First-principles data

DFT-PBEsol run on ZrMnPt2 (I-4m2, No. 119), (100) surface plane, 3.9-Å-thick slab finished: DOS within ~0.2 eV of E_F = 1.003 states/eV per atom, spin polarisation in the vicinity of the Fermi level = -36.35 %, largest local magnetic moment (spin contribution) = 4.153 Bohr magnetons
DFT-PBEsol run on Fe3B (Pnma, No. 62), (010) surface plane, 16.3-Å-thick slab finished: DOS within ~0.2 eV of E_F = 0.894 states/eV per atom, spin polarisation in the vicinity of the Fermi level = -5.09 %, largest local magnetic moment (spin contribution) = 2.469 Bohr magnetons
rev-vdW-DF2 run on YPt3Ge (P4mm, No. 99) finished: DOS within ~0.2 eV of E_F = 0.411 states/eV per atom
DFT-r2SCAN run on TiNi6P (P4/mmm, No. 123) finished: DOS within ~0.2 eV of E_F = 0.534 states/eV per atom
MS-B86bl run on CaCu4P2 (R-3m), +1% biaxial strain in the (0001) plane finished: DOS within ~0.2 eV of E_F = 0.190 states/eV per atom
HISS run on Mg4NiRh (Cmmm) finished: DOS within ~0.2 eV of E_F = 0.234 states/eV per atom, polycrystalline shear modulus in the Voigt-Reuss-Hill approximation = 46.26 GPa, modulus of elasticity (Hill average) = 111.3 GPa, ν_VRH = 0.203, polycrystalline longitudinal elastic wave velocity v_l = 5.400 km s⁻¹, shear sound speed (polycrystalline) = 3.296 km s⁻¹
WC run on Zn3Y (Pm-3m, No. 221) finished: DOS within ~0.2 eV of E_F = 0.794 states/eV per atom, average Fermi velocity = 4.969 10⁵ m/s
DFT (LDA) run on CaPdAlSi2 (I-4m2, No. 119), +3.6% biaxial (100) strain at constant perpendicular cell length finished: DOS within ~0.2 eV of E_F = 0.232 states/eV per atom
optPBE-vdW run on Hf3ZnAl2 (P4/mmm, No. 123) finished: DOS within ~0.2 eV of E_F = 0.819 states/eV per atom
AM05 run on La2YHf (Pmmm, No. 47) finished: DOS within ~0.2 eV of E_F = 1.179 states/eV per atom, average Fermi velocity = 3.402 10⁵ m/s
DFT-r2SCAN run on Sc4Zr2In2ON (I4/mmm, No. 139) finished: DOS within ~0.2 eV of E_F = 0.681 states/eV per atom
DFT-PBEsol run on RuNi2Cu (P-6m2, No. 187), (11-20) surface plane, 7.7-Å-thick slab finished: DOS within ~0.2 eV of E_F = 1.519 states/eV per atom
DFT-HSE06 run on Ti6BP2 (P-62m) finished: DOS within ~0.2 eV of E_F = 0.251 states/eV per atom, polycrystalline shear modulus in the Voigt-Reuss-Hill approximation = 127.9 GPa, modulus of elasticity (Hill average) = 310.2 GPa, C11 = 364.7 GPa, C12 = 100.5 GPa, C13 = 105.0 GPa
DFT-HSE06 run on Pt4Si3Ge (Pm), -3% uniaxial strain along [001] finished: DOS within ~0.2 eV of E_F = 0.189 states/eV per atom, energy relative to the unstrained structure = 8.543 meV per atom, uniaxial stress (tension positive) = -5.890 GPa
DFT-PBEsol run on Ra2LaOsO6 (Fm-3m), +3% biaxial strain in the (001) plane, other dimensions held finished: DOS within ~0.2 eV of E_F = 0.207 states/eV per atom, spin polarisation in the vicinity of the Fermi level = 53.98 %, largest local magnetic moment (spin contribution) = 1.943 Bohr magnetons, energy relative to the unstrained structure = 26.17 meV per atom, avg. in-plane stress (+ = tension) = 8.430 GPa
DFT-PBEsol run on W2TiTa2C5 (R3m) (remark: doubtful) finished: DOS within ~0.2 eV of E_F = 0.362 states/eV per atom